| compound | space group | method | remark | result |
|---|---|---|---|---|
| Ti3VN2 | Imma | GFN1-xTB (tight binding) | - | cell volume V (Z = 4) 262.6 Å³; volume per atom 10.94 Å³ |
| yttrium vanadium boride YVB₄ | P6/mmm | DFT-LDA | - | volume of the unit cell (6 atoms) 55.44 Å³ |
| Al₃As₂GaN₂ | Cm | DFT-LDA | - | unit cell volume 244.6 Å³; number of formula units Z 2; volume per atom 15.29 Å³ |
| Y2PtAu | P21/m | r2SCAN meta-GGA | - | unit cell volume 183.6 Å³; number of formula units Z 2 |
| Zr-Hf-Pd compound ZrHfPd₂ | Cmmm | r2SCAN meta-GGA | - | conventional cell volume (8 atoms) 147.4 Å³ |
| sodium tantalum gallium phosphide Na₁₀TaGaP₆ | P2₁/c | r2SCAN meta-GGA | - | cell volume (72 atoms) 1560 Å³; volume per atom 21.67 Å³ |
| nickel orthoborate (Ni₃(BO₃)₂) | Pnnm | r2SCAN+D3 | D3 may have made this false | volume of the unit cell 197.3 Å³; number of atoms in the cell 22 |
| potassium silver bromide KAg₇Br₁₂ | Im3̄ | r2SCAN+rVV10 | - | unit cell volume 1067 Å³; number of formula units Z 2 |
| Ta-W-Cr compound TaW₂Cr | Imm2 | r2SCAN meta-GGA | - | volume of the conventional unit cell (8 atoms) 122.5 Å³; volume per atom 15.31 Å³ |
| F₆GeRh | R3̄ | DFT (PBEsol) | - | volume of the conventional unit cell (hexagonal axes) 297.5 Å³; number of formula units Z 3; volume per atom 12.39 Å³ |
| KH2PO2 | C2/c | r2SCAN meta-GGA | - | volume of the conventional unit cell 337.9 Å³; number of formula units Z 4; volume per atom 14.08 Å³ |
| AlBNAs | P-6m2 | PET-MAD-S 1.6+D3(BJ) (machine-learned potential) | doubtful: it relaxed to a cell whose proportions differ from the given one's by over 8% | unit cell volume (4 atoms) 63.04 Å³ |
| AlB₂N₂P | Imm2 | SevenNet-l3i5 (machine-learned potential) | - | unit cell volume (Z = 2) 163.6 Å³ |
| B₂GePTi₄ | P6̄m2 | r2SCAN meta-GGA | - | cell volume V 111.4 Å³; number of atoms in the cell 8 |
| Ta-Fe-Co-Al compound TaFeCoAl | F4̄3m | r2SCAN meta-GGA | - | volume of the conventional unit cell 208.5 Å³; number of atoms in the cell 16 |
| gallium(II) sulfide (GaS) | R3m | PBE+D3(BJ) | - | volume of the conventional unit cell (hexagonal axes) 256.6 Å³; number of atoms in the cell 12 |
| Ba-Cd-Bi compound BaCdBi₂ | I4/mmm | r2SCAN+rVV10 | - | unit cell volume (16 atoms) 536.2 Å³ |
| SSeZr | P3m1 | optB88-vdW | - | unit-cell volume (3 atoms) 73.21 Å³ |
| Hf-Au compound HfAu₂ | I4/mmm | r2SCAN meta-GGA | - | volume of the unit cell 110.1 Å³; number of atoms in the cell 6 |
| CuAu2AlTe4 | I-42m | r2SCAN+rVV10 | - | unit cell volume 450.6 Å³; number of formula units Z 2 |
| titanium dioxide (TiO₂) | P4₂/nmc | RPBE | - | unit cell volume (6 atoms) 64.70 Å³ |
| Li-Ti-Rh-Pb compound LiTiRhPb | F4̄3m | PET-OMAD-S (machine-learned potential) | - | unit cell volume (16 atoms) 252.4 Å³; volume per atom 15.77 Å³ |
| Pd-Ni-Co-In compound PdNi₂CoIn₂ | Cmmm | DFT (PBEsol) | - | unit cell volume (Z = 2) 199.1 Å³ |
| zirconium tungsten selenide ZrWSe₄ | P2/m | GFN1-xTB (tight binding) | doubtful: it relaxed to a cell whose proportions differ from the given one's by over 8% | volume of the unit cell 126.6 Å³; number of atoms in the cell 6 |
| yttrium titanium oxide Y₃TiO₆ | Cm | MACE-MPA-0 (machine-learned potential) | - | unit cell volume 285.2 Å³; number of atoms in the cell 20; volume per atom 14.26 Å³ |
| Zr-Nb-W compound ZrNb₂W₃ | P4/mmm | HISS | - | volume of the unit cell 104.1 Å³; number of formula units Z 1 |
| inverse perovskite lithium barium hydride | - | vdW-DF-cx | - | cell volume V (Z = 1) 63.37 Å³ |
| CoRu2Si6 | P-3m1 | DFT (PBE) | - | conventional cell volume 129.1 Å³; number of atoms in the cell 9; volume per atom 14.34 Å³ |
| PdCl2 | C2/m | rev-vdW-DF2 | - | unit cell volume (6 atoms) 139.1 Å³ |
| Co-Ag compound Co₇Ag | Fm3̄m | DFT-LDA | - | cell volume (32 atoms) 345.7 Å³ |
| CdHg₃S₂Te₂ | Amm2 | Stillinger-Weber (force field) | - | unit cell volume (16 atoms) 465.3 Å³; volume per atom 29.08 Å³ |
| cobalt scandium zirconium oxide CoSc₂ZrO₆ | Pna2₁ | r2SCAN+U | - | volume of the conventional unit cell 488.8 Å³; number of atoms in the cell 40 |